DFT results

With r2SCAN with the gap of HSE06, with independent particles, we obtain for ZnHfO3 (R-3c, #167) an extinction coefficient k of the film at 193 nm of 0.19 and an optical constant n of the film at a wavelength of 193 nm of 2.67.

Calculations on O3-lithium chromium oxide with r2SCAN+U with the gap of HSE06, with independent particles yield an extinction coefficient k of the film at 193 nm of 0.29 and an optical constant n of the film at a wavelength of 193 nm of 2.47.

Calculations on Ba2Cd3Bi4 (Cmce, #64) with r2SCAN+rVV10, with independent particles yield an extinction coefficient k of the film at 193 nm of 1.86 and an optical constant n of the film at a wavelength of 193 nm of 0.85.

With r2SCAN with the gap of HSE06, with independent particles, we obtain for GaAl3O6 (R-3, #148) an extinction coefficient k of the film at 193 nm of 0.00 and an optical constant n of the film at a wavelength of 193 nm of 1.96.

With r2SCAN, with independent particles, we obtain for Sc2CuSi2 (P4/mbm, #127) an extinction coefficient k of the film at 193 nm of 2.46 and an optical constant n of the film at a wavelength of 193 nm of 1.69.